DFT results

When C4 F6 O4 Ru1 in P-1, No. 2 is calculated with r²SCAN+rVV10, the electron occupation of the 4d subshell per ruthenium atom is 6.5, the occupied Ru 4d band center relative to the valence band maximum is -2.59 eV, the electron occupation of the 2p subshell per carbon atom is 1.3, the occupied C 2p band center relative to the valence band maximum is -8.86 eV, the electron occupation of the 2p subshell per oxygen atom is 4.5 and the occupied O 2p band center relative to the valence band maximum is -6.17 eV.
We ran r2SCAN meta-GGA on Ag1 Ga2 La3 in P4/mmm, No. 123 and found that its electron occupation of the 4s subshell per gallium atom is 1.2, its Ga 4s-band center vs. EF (occupied states) is -5.81 eV, its electron occupation of the 4p subshell per gallium atom is 1.9 and its Ga 4p-band center vs. EF (occupied states) is -1.33 eV.